DFT results

DyCoSn(101) (Pnma), terminated by DySn over Dy | r²SCAN (remark: 4f moments left out) | m_loc of the uppermost Co sites: 1.64 μB
La2NiScO6(10-1) (P21/c), terminated by O over O and O | r2SCAN+U | m_loc of the uppermost Ni sites: 0.98 μB
Tl2Cu(SeO4)2·6H2O(100) (P21/c), terminated by 2 O over Tl | r²SCAN | m_loc of the uppermost Cu sites: 0.75 μB
Co8Zn (I4/mmm), (301) surface, ending in Co8Zn over Co8Zn | r²SCAN | m_loc of the uppermost Co sites: 1.99 μB
Y2Cu(SO4)2(TeO3)2 (P-1), (011) surface, ending in half a plane of O over half a plane of S2O2, O, half a plane of O and Y | r²SCAN | m_loc of the uppermost Cu sites: 0.67 μB
GdAl(110) (Cmcm), terminated by a half-occupied layer of Gd over a half-occupied layer of Gd and Al | r²SCAN | m_loc of the uppermost Gd sites: 7.55 μB
CuSiF6·4H2O(001) (P21/c), terminated by FH2 over FO | r2SCAN+rVV10 | m_loc of the uppermost Cu sites: 0.74 μB
BaCoTeO6(001) (C2), terminated by a half-occupied layer of Ba over 3 O | r2SCAN+U | m_loc of the uppermost Co sites: 0.90 μB
NaCaMn2(HPO4)2(PO4) (C2/c), (110) surface, ending in O over O and MnH2O | r2SCAN+U | m_loc of the uppermost Mn sites: 4.12 μB
Sr2CoScPO3(001) (P4/nmm), terminated by O over Sr | r²SCAN | m_loc of the uppermost Co sites: 0.68 μB
cubic SrVO3(211) (Pm-3m), terminated by a half-occupied layer of O over SrVO | r²SCAN | m_loc of the uppermost V sites: 0.31 μB
Cs3MnF7(110) (P4/mbm), terminated by a half-occupied layer of Cs2F2 over Cs | r2SCAN+U | m_loc of the uppermost Mn sites: 2.50 μB
Heusler Fe2VSn(110), terminated by Fe2VSn over Fe2VSn | r²SCAN | m_loc of the uppermost Fe sites: 2.74 μB